| Crystal | Space group | Method | ρλ along the worst axis [×10⁻¹⁶ Ω m²] |
|---|---|---|---|
| HfTiSn | No. 194 | r2SCAN | 146 |
| Ca$_3$AgIn$_{12}$ | No. 123 | r2SCAN | 19.7 |
| Y$_6$Au$_2$Se$_3$S | No. 12 | r2SCAN | 39.9 |
| Cu$_4$Au$_4$Al$_3$ | No. 139 | r2SCAN | 24.2 |